Crystal	Symmetry	Method	Remark	Result
orthorhombic CrMg₂SrN₄	No. 31	DFT-r2SCAN	-	vibrational entropy (50 K) 8.8 J/(mol K); vibrational entropy (100 K) 32.8 J/(mol K); vibrational entropy (200 K) 89.6 J/(mol K); vibrational entropy (298 K) 140.8 J/(mol K); vibrational entropy (600 K) 256.8 J/(mol K); vibrational entropy (1000 K) 352.8 J/(mol K)
orthorhombic Ni₅MoTi₆	No. 71	DFT-r2SCAN	-	energy above hull 45 meV/atom; cohesive energy 5.06 eV/atom; states at Fermi level 1.11 per eV per atom; unenhanced Sommerfeld coefficient 31.3 mJ/(mol K²); density 6.81 g/cm³
monoclinic Cu₂Nd₄O₇	No. 12	DFT-r2SCAN	-	isochoric heat capacity (50 K) 64 J/(mol K); isochoric heat capacity (100 K) 143 J/(mol K); isochoric heat capacity (200 K) 233 J/(mol K); isochoric heat capacity (298 K) 273 J/(mol K); isochoric heat capacity (600 K) 309 J/(mol K); isochoric heat capacity (1000 K) 318 J/(mol K)
orthorhombic IrSrGe₂	No. 63	DFT-r2SCAN	-	energy above hull 63 meV/atom; cohesive energy 4.77 eV/atom; states at Fermi level 0.40 per eV per atom; unenhanced Sommerfeld coefficient 3.76 mJ/(mol K²); density 8.36 g/cm³; formation energy with spin-orbit coupling -0.596 eV/atom
amorphous lanthanum barium oxide (La₀.₆₆Ba₀.₃₄O₁.₃₃)	-	r2SCAN+rVV10	a learned potential made the glass	vibrational entropy at 300 K 3.60 k_B per atom; zero-point energy 42.5 meV/atom
rhombohedral SnBiSe	No. 160	r2SCAN+rVV10	-	energy above hull 87 meV/atom; cohesive energy 3.14 eV/atom; states at Fermi level 0.10 per eV per atom; unenhanced Sommerfeld coefficient 0.72 mJ/(mol K²); density 7.23 g/cm³; formation energy with spin-orbit coupling -0.227 eV/atom
orthorhombic Fe₂Ca₃N₄	No. 44	DFT-r2SCAN	-	vibrational entropy (50 K) 13.5 J/(mol K); vibrational entropy (100 K) 52.2 J/(mol K); vibrational entropy (200 K) 133.2 J/(mol K); vibrational entropy (298 K) 198.0 J/(mol K); vibrational entropy (600 K) 334.8 J/(mol K); vibrational entropy (1000 K) 444.6 J/(mol K)
Mg14ZrBi	Amm2	DFT-r2SCAN	-	energy above hull 73 meV/atom; cohesive energy 2.01 eV/atom; states at Fermi level 0.43 per eV per atom; unenhanced Sommerfeld coefficient 16.2 mJ/(mol K²); density 2.92 g/cm³; formation energy with spin-orbit coupling -0.004 eV/atom